DFT results

Crystal  Space group  Case  Method  Average Mössbauer isomer shift (IS) referenced to ruthenium metal [mm/s]
Ru₅Pt  Amm2  Mössbauer signal from 99Ru nuclei  r2SCAN meta-GGA  -0.04
Ru₃Rh  P6̄m2  Mössbauer signal from 99Ru nuclei  r2SCAN meta-GGA  0.02